[LDA] MnNiSeTe [P3m1]: net magnetic moment = 0.81 μB per atom
[GGA-PBE] SiTi [Fm3̄m], -1.5% biaxial strain in the (001) plane, other dimensions held: density of states at the Fermi level = 0.273 states/eV per atom, mean Fermi velocity = 3.182 10⁵ m/s, mean in-plane stress, positive in tension = -4.967 GPa
[r²SCAN+rVV10] LiBa₂Mg₂Sb₃ [P6₃/mmc]: net magnetic moment = 0.00 μB per atom
[PBE+D3(BJ)] SnSSe [P3m1], sheet, 1 layer: cleavage energy = 0.34 J/m²
[r²SCAN] TlScS₂ [R3̄m] (remark: without LO-TO splitting): highest zone-center phonon frequency = 310 cm⁻¹
[LDA] ordered Ba₀.₅Sr₁.₅NBr [Pm] (remark: doubtful: it includes the strain energy of another functional's geometry): formation energy = -1.59 eV per atom
[GGA-PBEsol] silver aluminium oxide [P6₃/mmc], at 2 GPa: lowest optical phonon at the zone centre (negative if imaginary) = 46.81 cm⁻¹, mean lattice thermal conductivity at 300 K = 46.18 W/(m K), lattice thermal conductivity across the c axis at 300 K = 50.08 W/(m K), lattice thermal conductivity along the c axis at 300 K = 38.39 W/(m K), mean lattice thermal conductivity at 300 K with a single isotope of each element = 46.77 W/(m K)
[PET-OMat-S (machine-learned potential)] Nb₃CN₂ [I4/mmm]: lowest optical phonon at the zone centre (negative if imaginary) = 123.8 cm⁻¹
[GGA-PBE] B₃P₂N [Imm2]: mean electron effective mass = 0.40 electron masses
[r²SCAN+rVV10] OsC₂O₂Cl₂ [C2/c]: binding energy of chains = 142 meV/Å
[r²SCAN+rVV10] LaCBr [C2/m]: exfoliation energy = 12.8 meV/Å²
[GGA-PBE] CaPt₃ [Pm3̄m]: density = 15.07 g/cm³, energy above competing phases = 183 meV/atom, cohesive energy = 5.20 eV/atom, states at Fermi level = 1.10 per eV per atom